Calculated properties

r2SCAN predicts that LaMgMnGe2 in I-4m2, #119 has an intraband plasma frequency of 3.20 eV, a root mean square (RMS) electron velocity on the Fermi surface of 5.41 ×10⁵ m/s, a ρλ of 27.5 ×10⁻¹⁶ Ω m², a minimum unscreened plasma frequency of 2.81 eV, a maximum plasma frequency of 3.85 eV and a resistivity × MFP along the best axis of 18.8 ×10⁻¹⁶ Ω m². r2SCAN predicts that Sr3LaCu2O8 in Amm2, #38 has an intraband plasma frequency of 3.45 eV, a root mean square (RMS) electron velocity on the Fermi surface of 5.96 ×10⁵ m/s, a ρλ of 25.2 ×10⁻¹⁶ Ω m², a minimum unscreened plasma frequency of 0.86 eV, a maximum plasma frequency of 4.25 eV and a resistivity × MFP along the best axis of 16.7 ×10⁻¹⁶ Ω m². r2SCAN gives V2RuN in R3m, #160 an intraband plasma frequency of 4.06 eV, a root mean square (RMS) electron velocity on the Fermi surface of 3.74 ×10⁵ m/s, a ρλ of 12.2 ×10⁻¹⁶ Ω m², a minimum unscreened plasma frequency of 3.64 eV, a maximum plasma frequency of 4.26 eV and a resistivity × MFP along the best axis of 11.6 ×10⁻¹⁶ Ω m². r2SCAN gives Ca2Ni4GaP3 in P-4m2, #115 an intraband plasma frequency of 4.53 eV, a root mean square (RMS) electron velocity on the Fermi surface of 4.45 ×10⁵ m/s, a ρλ of 11.3 ×10⁻¹⁶ Ω m², a minimum unscreened plasma frequency of 4.00 eV, a maximum plasma frequency of 4.77 eV and a resistivity × MFP along the best axis of 10.0 ×10⁻¹⁶ Ω m². r2SCAN gives Co5PtS8 in F-43m, #216 an intraband plasma frequency of 1.60 eV, a root mean square (RMS) electron velocity on the Fermi surface of 2.03 ×10⁵ m/s, a ρλ of 45.0 ×10⁻¹⁶ Ω m² and a current spin polarisation P of 86 %. r2SCAN gives Sc3ZrZn4 in P4/mmm an intraband plasma frequency of 3.39 eV, a root mean square (RMS) electron velocity on the Fermi surface of 3.44 ×10⁵ m/s, a ρλ of 16.5 ×10⁻¹⁶ Ω m², a minimum unscreened plasma frequency of 2.72 eV, a maximum plasma frequency of 3.68 eV and a resistivity × MFP along the best axis of 14.2 ×10⁻¹⁶ Ω m². r2SCAN predicts that BaIn2Ge in Cmcm, #63 has an intraband plasma frequency of 3.04 eV, a root mean square (RMS) electron velocity on the Fermi surface of 5.60 ×10⁵ m/s, a ρλ of 33.9 ×10⁻¹⁶ Ω m², a minimum unscreened plasma frequency of 1.50 eV, a maximum plasma frequency of 3.78 eV and a resistivity × MFP along the best axis of 24.5 ×10⁻¹⁶ Ω m². r2SCAN predicts that LaIn2Ge in P4mm, #99 has an intraband plasma frequency of 3.69 eV, a root mean square (RMS) electron velocity on the Fermi surface of 6.72 ×10⁵ m/s, a ρλ of 25.0 ×10⁻¹⁶ Ω m², a minimum unscreened plasma frequency of 2.37 eV, a maximum plasma frequency of 4.20 eV and a resistivity × MFP along the best axis of 19.9 ×10⁻¹⁶ Ω m².